{"formula": "Cs2AgAu2", "sg": "Cmce", "xc": "r²SCAN+rVV10", "net magnetization [Bohr magnetons per atom]": 0.00}
{"formula": "InSe2V", "sg": "P-6m2, hexagonal", "xc": "r2SCAN", "remark": "metallic, and in good metals electrons carry most of the heat", "Pugh's ratio B/G": 1.94, "P-wave velocity VP [km/s]": 3.45, "transverse sound velocity [km/s]": 1.91, "Debye sound velocity vD [km/s]": 2.13, "Debye temperature θD [K]": 224, "κL,min [W/(m·K)]": 0.51}
{"formula": "Rh3Sc2Sn", "sg": "P-3m1, trigonal", "xc": "r2SCAN", "L*": 71, "CIE 1976 a* coordinate": 1, "yellowness (b*)": 10, "chroma C*": 10}
{"formula": "Cl3O7Pr3Si2", "sg": "P21, monoclinic", "xc": "r2SCAN", "single-crystal elastic constant C11 [GPa]": 152, "single-crystal elastic constant C12 [GPa]": 62.8, "single-crystal elastic constant C13 [GPa]": 63.3, "single-crystal elastic constant C22 [GPa]": 148, "single-crystal elastic constant C23 [GPa]": 55.6, "single-crystal elastic constant C33 [GPa]": 158}
{"formula": "Bi2Ti4O11", "sg": "C2/m", "case": "O vacancy, site 4i at 0.06 0 0.67", "xc": "r²SCAN with HSE06 band edges", "remark": "further charges may be stable; By its imaginary polar vibration the perfect crystal would distort at 0 K, and these numbers are for the undistorted form", "0–0 transition energy for hole capture starting from charge state 0 [eV]": 2.66, "lattice reorganization energy λ (h⁺ capture, initial q = 0) [eV]": 1.06, "average phonon energy for hole capture in charge state 0 [meV]": 39, "classical activation energy for non-radiative capture of a hole by the defect with charge 0 [eV]": 0.60, "emission maximum assuming radiative hole capture by a center of charge 0 [eV]": 1.59, "emission linewidth at room temperature for hole capture by the 0 charge state [eV]": 0.60}
{"formula": "C14H14Cl2HgN2O", "sg": "P-1, triclinic", "xc": "r²SCAN + SOC", "band gap Eg including spin-orbit coupling (r2SCAN) [eV]": 2.15}
{"formula": "AsC2InTi4", "sg": "P-6m2, hexagonal", "xc": "r2SCAN", "optical dielectric constant (real part, 633 nm)": 5.9, "imaginary part of the relative permittivity at 633 nm": 20}
{"formula": "Au2MoS4", "sg": "P21/m, monoclinic", "xc": "r²SCAN+rVV10", "volume [Å^3/atom]": 20.6}
{"formula": "quartz-type gallium(III) arsenate", "xc": "HSE06", "calculated VBM–CBM gap [eV]": 5.37}
{"formula": "NiSc2Si", "sg": "Amm2, orthorhombic", "xc": "r2SCAN", "L*": 77, "CIE 1976 a* coordinate": 3, "yellowness (b*)": 5, "chroma C*": 6}
{"formula": "BiHf2NaO6", "sg": "Imm2, orthorhombic", "case": "neutral Na self-interstitial (Na_i), 30-atom supercell", "xc": "r2SCAN", "max. displacement of host atoms [angstrom]": 1.069}
{"formula": "Al9Ce2Ir3", "sg": "Cmcm, orthorhombic", "xc": "r2SCAN", "average energy of a set of vacancies [eV]": 2.44}